Computed values

[DFT-r2SCAN] 4H-SiC, Ge–P complex (GeSi–PSi): minimum energy found with respect to the nearest pair for charge +1 and defect–defect distance 4.36 Å = 0.02 eV